Pm-3m MgAu(100) on Fm-3m MgO(100) by r2SCAN+rVV10 (remark: this method failed a lab check: work of separation) → work of separation 0.683 J/m^2
Mg2Be2SSe3 [P3m1] by r²SCAN → lowest Γ-point phonon frequency excluding acoustic modes (imaginary reported as negative) 41.16 cm-1
C [Fd-3m] by r²SCAN → lattice vibrational free energy at 50 K 183 meV/atom, lattice vibrational free energy at 100 K 183 meV/atom, lattice vibrational free energy at 200 K 183 meV/atom, lattice vibrational free energy at 298 K 182 meV/atom, lattice vibrational free energy at 600 K 163 meV/atom, lattice vibrational free energy at 1000 K 101 meV/atom
Au2PoS [Cm] by r2SCAN+rVV10 → density of states at the Fermi energy 0.14 per eV per atom
Ru4Pd2Ag7Zn2Ge2Si [P4/mmm], spin-orbit: if heavy by phonons alone in r2SCAN, at 300 K → resistivity due to phonon scattering at 300 K, calculated with the r2SCAN functional and any correction for spin-orbit interaction 8.91 micro-ohm cm, electron λ_mfp (300 K, r2SCAN, any SOC correction applied) 19.5 nm
Y4O4S3 [Amm2] by r2SCAN shifted to the HSE06 gap → RI (long-wavelength limit) 2.30, optical permittivity ε_opt 5.28, refractive index n (λ = 589 nm) 2.41, long-wavelength birefringence 0.487, double refraction for 589 nm light 0.634, Abbe number Vd 15
La10Si3Sb3 [P-62m] by r²SCAN → average volume of lanthanum atoms by Bader partitioning 27.7 Å^3, average volume of silicon atoms by Bader partitioning 36.6 Å^3, average volume of antimony atoms by Bader partitioning 39.9 Å^3
C5H9Cl4FeN2 [P2_1] by r2SCAN+rVV10 → nearest-neighbour bond length d(H–C) 1.08 angstrom, nearest-neighbour bond length d(N–C) 1.33 angstrom, nearest-neighbour bond length d(Fe–Cl) 2.19 angstrom
BeSiP2 [I-42d], As on Si's site by HSE → (0/+) level relative to the valence band maximum 1.58 eV, (0/+) level's depth below the conduction band minimum 0.29 eV
KPrTiO4 [P4/nmm] by r²SCAN → EFG Vzz (K) 1.63 ×10²¹ V/m², asymmetry parameter of the electric field gradient at K 0.00, magnitude of CQ(K) 2.38 MHz, highest ν_NQR(K) 1.19 MHz
CaIr2Al4 [Pnma] by r²SCAN → imaginary part of the dielectric constant due to interband transitions at 0.5 eV 90, imaginary part of the dielectric constant due to interband transitions at 0.75 eV 56, imaginary part of the dielectric constant due to interband transitions at 1 eV 48, imaginary part of the dielectric constant due to interband transitions at 1.25 eV 37, imaginary part of the dielectric constant due to interband transitions at 1.5 eV 25, imaginary part of the dielectric constant due to interband transitions at 2 eV 16
Ru4RhPt [C2/m] by r²SCAN → Re(ε) at 633 nm -32, imaginary relative permittivity (2nk) at 633 nm 48